Simulation summary

Within r2SCAN+rVV10, SiCH2Br2 (C2/m) is found to have a cell volume (Z = 4) of 470.4 Å³ and a volume per atom of 19.60 Å³. ordered Sn0.5Ge0.5 (P2_1) was studied in PET-OMAD-S (machine-learned potential), where its cell volume (12 atoms) equals 298.7 Å³. Within AM05, Sc2NiAl (P4/mmm) is found to have a cell volume (Z = 1) of 68.53 Å³. Within r2SCAN+D3(BJ)-ATM, Hg2Zn3S2Te3 (Imm2) is found to have a cell volume of 537.6 Å³ and a number of formula units Z of 2. Sr4S3 (R-3m) was studied in r2SCAN meta-GGA, where its cell volume (hexagonal axes, Z = 3) equals 664.3 Å³ and its volume per atom equals 31.64 Å³. Within r2SCAN+U, FeF2 (I-42d) is found to have a cell volume of 180.2 Å³, a number of atoms in the cell of 12 and a volume per atom of 15.02 Å³. HfTiSi (I4/mmm) was studied in r2SCAN meta-GGA, where its cell volume (12 atoms) equals 204.8 Å³. Within DFT (PBEsol), M-type LuTaO4 (C2/c) is found to have a cell volume (24 atoms) of 280.9 Å³. Within DFT (PBEsol), rock salt HfC (Fm-3m) is found to have a cell volume (Z = 4) of 97.66 Å³ and a volume per atom of 12.21 Å³. Within r2SCAN meta-GGA, YTaO4 (Cmc2_1) is found to have a cell volume (24 atoms) of 315.6 Å³. t-ZrO2 was studied in rigid-ion Morse (force field) (remark: doubtful), where its cell volume equals 66.04 Å³, its number of formula units Z equals 2 and its volume per atom equals 11.01 Å³. CoRh2In (Fm-3m) was studied in DFT (PBEsol), where its cell volume (Z = 4) equals 230.0 Å³. Within r2SCAN meta-GGA, Pt3Ga (Fmmm) is found to have a cell volume of 241.1 Å³, a number of formula units Z of 4 and a volume per atom of 15.07 Å³. Within DFT (PBEsol), CoPt2Cu (P4/mmm) is found to have a cell volume of 52.45 Å³, a number of formula units Z of 1 and a volume per atom of 13.11 Å³. Within PET-MAD-S 1.6 (machine-learned potential), SnSi2 (I4/mmm) is found to have a cell volume (6 atoms) of 119.9 Å³. Within r2SCAN+D3(BJ)-ATM, WNb2Si2 (P4/mbm) is found to have a cell volume (10 atoms) of 151.4 Å³. Within r2SCAN+rVV10, BaSrPd (P2_13) is found to have a cell volume (Z = 4) of 455.4 Å³. Within HISS, MgLu3O (Pm-3m) is found to have a cell volume (5 atoms) of 105.0 Å³. K2AlH5 (P4/mmm) was studied in SevenNet-0 (machine-learned potential), where its cell volume (Z = 1) equals 123.2 Å³. WSn2S3Se3 (P3m1) was studied in rev-vdW-DF2, where its cell volume equals 205.7 Å³ and its number of formula units Z equals 1. Within DFT (PBEsol), LaLuAl2O6 (P2_1/c) is found to have a cell volume of 254.3 Å³, a number of formula units Z of 2 and a volume per atom of 12.72 Å³. SrHfO3 (P4/mbm) was studied in DFT (PBEsol), where its cell volume equals 134.8 Å³ and its number of atoms in the cell equals 10. Na2Mg3C6Cl8 (P-3m1) was studied in r2SCAN+rVV10, where its cell volume (57 atoms) equals 1060 Å³. Li3HF2 (C2/c) was studied in PET-OMAD-S (machine-learned potential), where its cell volume equals 192.5 Å³ and its number of atoms in the cell equals 24.